Simulation summary

r2SCAN predicts that Ba2NiAu6Ge (R-3m) has a density of states at the Fermi energy including spin-orbit interaction of 0.38 per eV per atom.
r²SCAN+rVV10 gives Sn₂BiAgTe₄ (P2/m) a density of states at the Fermi energy including spin-orbit interaction of 0.19 per eV per atom.
r2SCAN predicts that Y₃CBi (P4/mbm) has a density of states at the Fermi energy including spin-orbit interaction of 0.61 per eV per atom.
r2SCAN predicts that SnNdLi (P6₃mc) has a density of states at the Fermi energy including spin-orbit interaction of 0.17 per eV per atom.
r2SCAN gives Pt₉CrSb₂ (P4/mmm) a density of states at the Fermi energy including spin-orbit interaction of 0.55 per eV per atom.
r2SCAN gives ZnIr₃Cr₂ (P4/mmm) a density of states at the Fermi energy including spin-orbit interaction of 0.76 per eV per atom and a cohesive energy with SOC of 4.85 eV atom⁻¹.
r2SCAN predicts that Ir₂Ca₅ (C2/c) has a density of states at the Fermi energy including spin-orbit interaction of 0.39 per eV per atom and a cohesive energy with SOC of 3.63 eV atom⁻¹.
r2SCAN gives AlIr₂YLa (Imm2) a density of states at the Fermi energy including spin-orbit interaction of 0.45 per eV per atom and a cohesive energy with SOC of 5.76 eV atom⁻¹.
r2SCAN predicts that Ti₈Si₂Sb (C2/m) has a density of states at the Fermi energy including spin-orbit interaction of 0.62 per eV per atom.
r2SCAN gives Au₅Mn (P6̄2m) a density of states at the Fermi energy including spin-orbit interaction of 0.32 per eV per atom.
r2SCAN predicts that PtRhFe₂ (P4/mmm) has a density of states at the Fermi energy including spin-orbit interaction of 0.56 per eV per atom and a cohesive energy with SOC of 5.15 eV atom⁻¹.
r2SCAN predicts that AlNi₁₄Ta (P4/mmm) has a density of states at the Fermi energy including spin-orbit interaction of 1.03 per eV per atom and a cohesive energy with SOC of 4.85 eV atom⁻¹.
r²SCAN+rVV10 predicts that V2Te3Se (Pm) has a density of states at the Fermi energy including spin-orbit interaction of 0.44 per eV per atom.
r2SCAN predicts that InAuHf₄ (P4/mmm) has a density of states at the Fermi energy including spin-orbit interaction of 0.56 per eV per atom.
r2SCAN gives Pa4PuO10 (R-3m) a density of states at the Fermi energy including spin-orbit interaction of 0.73 per eV per atom.
r2SCAN gives Ru₂WMg (P4/mmm) a density of states at the Fermi energy including spin-orbit interaction of 0.33 per eV per atom and a cohesive energy with SOC of 5.51 eV atom⁻¹.
r2SCAN predicts that Au₂Pd₅Ti (I4/mmm) has a density of states at the Fermi energy including spin-orbit interaction of 0.43 per eV per atom.
r²SCAN+rVV10 predicts that NiNb₂Te₆ (C2/m) has a density of states at the Fermi energy including spin-orbit interaction of 0.27 per eV per atom.
r2SCAN predicts that Cr₃Te₂S₂ (C2/m) has a density of states at the Fermi energy including spin-orbit interaction of 0.31 per eV per atom.
r2SCAN gives Au₄Ag₅Pt₂ (P2/m) a density of states at the Fermi energy including spin-orbit interaction of 0.33 per eV per atom.
r2SCAN predicts that AlAu₆Ag₃ (P2₁/m) has a density of states at the Fermi energy including spin-orbit interaction of 0.28 per eV per atom.
r2SCAN gives Pd₇Hg₃Ba₂O₁₄ (C2/m) a density of states at the Fermi energy including spin-orbit interaction of 0.12 per eV per atom.
r2SCAN predicts that Ga₂Au₂Cu (Cmc2₁) has a density of states at the Fermi energy including spin-orbit interaction of 0.24 per eV per atom.
r2SCAN gives ZnRu₂Hf (P4/mmm) a density of states at the Fermi energy including spin-orbit interaction of 0.85 per eV per atom and a cohesive energy with SOC of 5.33 eV atom⁻¹.